Q: What does r2SCAN meta-GGA give for strontium calcium gold fluoride (SrCaAu2F8) (No. 97) (remark: doubtful: a missing or small moment may come from starting with too little spin, or none)?
A: The calculated band gap is 0.00 eV.